Crystal	Symmetry	Theory	Magnetic moment [μB/formula unit]
silver cadmium bromide Ag2CdBr4	#65	r2SCAN+rVV10	0.00